Calculated properties

formula; symmetry; theory; result
orthorhombic Ni6ZnB3; #36; DFT-r2SCAN; "energy above the convex hull 83 meV/atom; cohesive energy (E_coh) 5.00 eV/atom; DOS at the Fermi level 0.37 per eV per atom; bare electronic specific heat coefficient γ 8.6 mJ/(mol K²); density 7.84 g cm⁻³"
orthorhombic La2CoNi2; #71; DFT-r2SCAN; "energy above the convex hull 60 meV/atom; cohesive energy (E_coh) 4.53 eV/atom; DOS at the Fermi level 0.66 per eV per atom; bare electronic specific heat coefficient γ 7.80 mJ/(mol K²); density 7.64 g cm⁻³"
Ag4CuPd3O8; C2/m; DFT-r2SCAN; "energy above the convex hull 71 meV/atom; cohesive energy (E_coh) 3.53 eV/atom; DOS at the Fermi level 0.40 per eV per atom; bare electronic specific heat coefficient γ 15.2 mJ/(mol K²); density 7.49 g cm⁻³"
tetragonal La2ScAu2; #127; DFT-r2SCAN; "energy above the convex hull 89 meV/atom; cohesive energy (E_coh) 4.43 eV/atom; DOS at the Fermi level 1.12 per eV per atom; bare electronic specific heat coefficient γ 13.15 mJ/(mol K²); density 8.82 g cm⁻³; formation enthalpy with spin-orbit coupling -0.713 eV/atom"
Ag2GaBi; R-3m; DFT-r2SCAN; "energy above the convex hull 152 meV/atom; cohesive energy (E_coh) 2.58 eV/atom; DOS at the Fermi level 0.35 per eV per atom; bare electronic specific heat coefficient γ 3.36 mJ/(mol K²); density 9.47 g cm⁻³; formation enthalpy with spin-orbit coupling 0.143 eV/atom"
monoclinic Ni3RhCu2; #15; DFT-r2SCAN; "energy above the convex hull 58 meV/atom; cohesive energy (E_coh) 4.47 eV/atom; DOS at the Fermi level 1.00 per eV per atom; bare electronic specific heat coefficient γ 14.16 mJ/(mol K²); density 9.81 g cm⁻³"
orthorhombic Ba2SbSe3; #71; r²SCAN+rVV10; "energy above the convex hull 99 meV/atom; cohesive energy (E_coh) 4.16 eV/atom; DOS at the Fermi level 0.17 per eV per atom; bare electronic specific heat coefficient γ 2.34 mJ/(mol K²); density 5.39 g cm⁻³; formation enthalpy with spin-orbit coupling -1.597 eV/atom"
orthorhombic Th3Tl5; #63; DFT-r2SCAN; "energy above the convex hull 0.0 meV/atom; cohesive energy (E_coh) 3.78 eV/atom; DOS at the Fermi level 0.53 per eV per atom; bare electronic specific heat coefficient γ 9.92 mJ/(mol K²); density 12.52 g cm⁻³; formation enthalpy with spin-orbit coupling -0.321 eV/atom"
tetragonal Cu9Ag; #123; DFT-r2SCAN; "energy above the convex hull 42 meV/atom; cohesive energy (E_coh) 3.75 eV/atom; DOS at the Fermi level 0.28 per eV per atom; bare electronic specific heat coefficient γ 6.7 mJ/(mol K²); density 9.36 g cm⁻³"
hexagonal Hf3Rh2CuZn3; #189; DFT-r2SCAN; "energy above the convex hull 12 meV/atom; cohesive energy (E_coh) 4.82 eV/atom; DOS at the Fermi level 0.50 per eV per atom; bare electronic specific heat coefficient γ 10.62 mJ/(mol K²); density 11.43 g cm⁻³; formation enthalpy with spin-orbit coupling -0.569 eV/atom"
monoclinic TlZrH2Cl8; #12; r²SCAN+rVV10; "energy above the convex hull 65 meV/atom; cohesive energy (E_coh) 3.28 eV/atom; DOS at the Fermi level 0.13 per eV per atom; bare electronic specific heat coefficient γ 3.8 mJ/(mol K²); density 3.23 g cm⁻³; formation enthalpy with spin-orbit coupling -1.307 eV/atom"
tetragonal La3Al2; #127; DFT-r2SCAN; "energy above the convex hull 75 meV/atom; cohesive energy (E_coh) 4.10 eV/atom; DOS at the Fermi level 0.97 per eV per atom; bare electronic specific heat coefficient γ 11.40 mJ/(mol K²); density 4.95 g cm⁻³"
monoclinic Ag2F5; #15; DFT-r2SCAN; "energy above the convex hull 53 meV/atom; cohesive energy (E_coh) 2.65 eV/atom; DOS at the Fermi level 0.30 per eV per atom; bare electronic specific heat coefficient γ 4.90 mJ/(mol K²); density 5.12 g cm⁻³"
hexagonal Sc15Si9C; #186; DFT-r2SCAN; "energy above the convex hull 0.0 meV/atom; cohesive energy (E_coh) 5.23 eV/atom; DOS at the Fermi level 0.57 per eV per atom; bare electronic specific heat coefficient γ 33.5 mJ/(mol K²); density 3.29 g cm⁻³"
tetragonal ZnAlSn2As4; #121; r²SCAN+rVV10; "energy above the convex hull 90 meV/atom; cohesive energy (E_coh) 3.29 eV/atom; DOS at the Fermi level 0.30 per eV per atom; bare electronic specific heat coefficient γ 5.76 mJ/(mol K²); density 5.05 g cm⁻³; formation enthalpy with spin-orbit coupling -0.208 eV/atom"
tetragonal Gd2IrPb; #123; DFT-r2SCAN; "energy above the convex hull 59 meV/atom; cohesive energy (E_coh) 5.20 eV/atom; DOS at the Fermi level 0.47 per eV per atom; bare electronic specific heat coefficient γ 4.40 mJ/(mol K²); density 12.06 g cm⁻³; formation enthalpy with spin-orbit coupling -0.705 eV/atom"
triclinic CuPdSe2; #2; DFT-r2SCAN; "energy above the convex hull 114 meV/atom; cohesive energy (E_coh) 3.44 eV/atom; DOS at the Fermi level 0.44 per eV per atom; bare electronic specific heat coefficient γ 4.16 mJ/(mol K²); density 6.52 g cm⁻³"
tetragonal La2Cu4Ge3As; #99; DFT-r2SCAN; "energy above the convex hull 32 meV/atom; cohesive energy (E_coh) 4.43 eV/atom; DOS at the Fermi level 0.15 per eV per atom; bare electronic specific heat coefficient γ 3.4 mJ/(mol K²); density 7.55 g cm⁻³"
triclinic Mg3InBi; #2; r²SCAN+rVV10; "energy above the convex hull 118 meV/atom; cohesive energy (E_coh) 2.23 eV/atom; DOS at the Fermi level 0.37 per eV per atom; bare electronic specific heat coefficient γ 4.30 mJ/(mol K²); density 5.48 g cm⁻³; formation enthalpy with spin-orbit coupling -0.091 eV/atom"
orthorhombic Gd2Ir2Be; #71; DFT-r2SCAN; "energy above the convex hull 0.0 meV/atom; cohesive energy (E_coh) 5.97 eV/atom; DOS at the Fermi level 0.44 per eV per atom; bare electronic specific heat coefficient γ 5.20 mJ/(mol K²); density 12.32 g cm⁻³; formation enthalpy with spin-orbit coupling -0.740 eV/atom"
tetragonal SrLa2SnO; #123; r²SCAN+rVV10; "energy above the convex hull 65 meV/atom; cohesive energy (E_coh) 5.01 eV/atom; DOS at the Fermi level 0.67 per eV per atom; bare electronic specific heat coefficient γ 7.95 mJ/(mol K²); density 6.42 g cm⁻³; formation enthalpy with spin-orbit coupling -1.665 eV/atom"
orthorhombic La4Sb3O4; #38; DFT-r2SCAN; "energy above the convex hull 8 meV/atom; cohesive energy (E_coh) 5.85 eV/atom; DOS at the Fermi level 0.13 per eV per atom; bare electronic specific heat coefficient γ 3.3 mJ/(mol K²); density 6.30 g cm⁻³; formation enthalpy with spin-orbit coupling -2.697 eV/atom"
rhombohedral Ag7SnSe6; #146; DFT-r2SCAN; "energy above the convex hull 80 meV/atom; cohesive energy (E_coh) 2.88 eV/atom; DOS at the Fermi level 0.68 per eV per atom; bare electronic specific heat coefficient γ 22.5 mJ/(mol K²); density 7.09 g cm⁻³; formation enthalpy with spin-orbit coupling -0.128 eV/atom"
Y2RuGaC; P4/mmm; DFT-r2SCAN; "energy above the convex hull 59 meV/atom; cohesive energy (E_coh) 5.53 eV/atom; DOS at the Fermi level 0.54 per eV per atom; bare electronic specific heat coefficient γ 6.35 mJ/(mol K²); density 6.32 g cm⁻³"